Computed values

r2SCAN run on trigonal BaBeGeO₄ (P3) finished: cell volume V (Z = 1) = 102.2 Å³
PBEsol run on tetragonal YGaAl₂N₄ (P4̄2m) finished: cell volume V (8 atoms) = 99.02 Å³
rev-vdW-DF2 run on hexagonal IrGa₂ (P6̄2m) finished: unit cell volume = 135.5 Å³, number of atoms in the cell = 9
BLYP run on BaCaTi2O6 (P4/mmm) finished: unit cell volume = 127.0 Å³, number of formula units Z = 1
r2SCAN+D3(BJ)+SOC run on monoclinic SrTeF₆ (C2/m) finished: volume of the conventional unit cell = 334.5 Å³, number of atoms in the cell = 16
r2SCAN run on trigonal NbMoN₂ (P3̄m1) finished: cell volume = 84.20 Å³, number of formula units Z = 2
OFR2 run on tetragonal SrLaRu₂Ge₂ (P4mm) finished: conventional cell volume = 133.1 Å³, number of atoms in the cell = 6
r2SCAN run on orthorhombic Cs₃PdPb₄ (Pmmn) finished: cell volume (16 atoms) = 718.2 Å³
PBEsol run on hexagonal BaCa₅Sr₂Ta₄O₁₈ (P6̄) finished: volume of the unit cell (30 atoms) = 444.1 Å³
r2SCAN+D3(BJ) run on tetragonal Cs₂Na₂OI₂ (I4/mmm) finished: unit cell volume (14 atoms) = 476.4 Å³, volume per atom = 34.03 Å³
r2SCAN0 run on monoclinic Ca₃NbVO₈ (Cm) finished: unit-cell volume = 356.3 Å³, number of atoms in the cell = 26
r2SCAN run on orthorhombic YGaSn₂ (Cmcm) finished: conventional cell volume = 402.1 Å³, number of atoms in the cell = 16, volume per atom = 25.13 Å³
B3LYP run on Sr2CuO2Br2 (I4/mmm) (remark: it relaxed far from the starting structure) finished: cell volume = 396.6 Å³, number of formula units Z = 2, volume per atom = 28.33 Å³
SevenNet-0 (machine-learned potential) run on trigonal Cs₃Br₂I (P3̄m1) finished: volume of the unit cell = 320.0 Å³, number of atoms in the cell = 6, volume per atom = 53.34 Å³
HSE06 run on YWN3 (Ama2) finished: unit cell volume = 294.2 Å³, number of atoms in the cell = 20
PBEsol+D3(BJ) run on tetragonal MgZnGe₂As₄ (I4̄) finished: conventional cell volume = 371.2 Å³, number of formula units Z = 2, volume per atom = 23.20 Å³
r2SCAN run on tetragonal Rb₂TiBr₄Cl₂ (I4/mmm) finished: unit cell volume = 559.8 Å³, number of atoms in the cell = 18
r2SCAN+U run on triclinic Mn₃O₂(PO₄)₂ (P1̄) finished: unit cell volume (Z = 1) = 167.6 Å³
MACE-MPA-0 (machine-learned potential) run on orthorhombic NiGaSe₂ (Pmn2₁) finished: unit-cell volume = 170.4 Å³, number of formula units Z = 2
HSE06 run on rhombohedral CsScTe₂ (R3̄m) finished: unit cell volume (hexagonal axes, Z = 3) = 432.5 Å³
r2SCAN+U run on spinel MnIn₂O₄ finished: unit cell volume = 740.9 Å³, number of atoms in the cell = 56
LDA run on cubic HgPb₃F₈ (Pm3̄m) finished: unit cell volume = 186.0 Å³, number of atoms in the cell = 12
r2SCAN+rVV10 run on zinc-blende SnC (F-43m) finished: unit cell volume (8 atoms) = 127.7 Å³
OFR2 run on cubic aluminium nitride (F4̄3m) finished: conventional cell volume = 84.00 Å³, number of atoms in the cell = 8, volume per atom = 10.50 Å³